Computed values

[r2SCAN] KNaCd3O4 [Cm, monoclinic]: b-axis electron effective mass = 0.23 m₀, electron effective mass at 20° from c* = 0.24 m₀, electron effective mass along a direction 20° from [100] = 0.34 m₀
[r2SCAN+rVV10] OsSe2Br12 [C2/m]: mean Bader basin volume V_Bader of Os = 15.1 Å^3, mean Bader basin volume V_Bader of Se = 16.9 Å^3, mean Bader basin volume V_Bader of Br = 34.0 Å^3
[r2SCAN+U] Ca2YWO6 [P21/c, monoclinic] (remark: without LO-TO splitting): highest phonon wavenumber at q = 0 (without LO–TO splitting) = 785 cm-1
[r2SCAN+rVV10] SrHF [P4/nmm], O substituting for F, 1 in 8: net spin magnetic moment per cell = 0.969 μB, largest local spin magnetic moment μ_spin = 0.156 μB
[r2SCAN shifted to the HSE06 gap] BiGa2AlS6 [C2/c]: calculated absorption onset energy minus bandgap = 0.44 eV, direct absorption onset at α = 10 μm⁻¹ = 3.09 eV, direct optical absorption coefficient α at λ = 589 nm = 0.00 per μm, photovoltaic efficiency limit of a 0.5 μm film from direct optical transitions = 7.6 %
[r2SCAN] MnNb11As2Te14 [Pm, monoclinic]: volumetric mass density = 7.00 g cm⁻³, decomposition energy (negative if stable) = 37 meV per atom, atomization energy per atom = 4.55 eV per atom, total DOS at the Fermi energy = 0.45 per eV per atom
[r2SCAN] barium monoxide [P63/mmc, hexagonal]: average volume per atom = 21.0 Å3/atom
[MACE-MPA-0 (machine-learned potential)] Zr6PtCu [Pm-3, cubic]: lowest zone-center optical phonon frequency (negative if imaginary) = 58.53 cm-1